First-principles data

α-PbO, +3% (110) biaxial strain
functional: LDA
lowest optical phonon frequency at Γ (imaginary shown as negative): 80.72 1/cm

trigonal SiO2(10-10) covered by MgB7(011)
functional: r2SCAN+rVV10
minimum interfacial distance: 1.49 Å

θ-Al2O3 in C2/m, F_O–F_O
functional: HSE06
complex binding energy (p-type limit, EF = Ev, > 0 is attractive): -0.39 eV
complex binding energy (EF = Ev + Eg/2, > 0 is attractive): -0.39 eV
complex binding energy (n-type limit, EF = Ec, > 0 is attractive): 0.72 eV
complex binding energy (neutral defects, > 0 is attractive): 1.67 eV

non-crystalline Zn25.9Sn13.6Al3O57.5
functional: r2SCAN+rVV10
remark: a learned potential made the glass
isochoric specific heat capacity from harmonic phonons at 500 K: 0.523 J g⁻¹ K⁻¹
isochoric specific heat capacity from harmonic phonons at 600 K: 0.539 J g⁻¹ K⁻¹

Ba5In4 in C2/m
functional: r2SCAN
bulk modulus: 20 GPa

yttrium zinc gallium germanide Y3ZnGa3Ge2 in P-62m
functional: AM05
average volume per atom: 19 Å3/atom

lithium oxide LiO2 in Pa-3
functional: rev-vdW-DF2
remark: doubtful: it includes the strain energy of another functional's geometry
formation energy from the elements: -1.0 eV atom⁻¹

Ce15B8N25 in R-3c
functional: revPBE+D3
magnetization M: 0.0 μ_B/atom

SnGe3S2TeSe in Cm, under 1.5 GPa pressure
functional: PBEsol
cell length a: 26.44 Å
unit-cell parameter b: 3.942 Å
unit cell dimension c: 6.797 Å
mass per unit volume: 5.718 g/cm³
average nearest-neighbor distance ⟨dNN⟩: 2.669 Å
minimum first-shell distance around Se: 2.626 Å

CuNiH3 in Pm-3m
functional: HSE06
average volume per atom: 7 Å3/atom

Zr2TiZn5 in I4/mmm
functional: r2SCAN
interband contribution to ε2 at 3 eV: 14
interband contribution to ε2 at 5 eV: 8.8

CrAmOS2 in C2/m
functional: r2SCAN
electric field gradient Vzz at O: 3.14 ×10²¹ V/m²
EFG asymmetry parameter η at the O site: 0.05
unsigned quadrupole coupling constant (QCC) of O: 1.94 MHz
highest pure quadrupole resonance frequency of oxygen: 0.583 MHz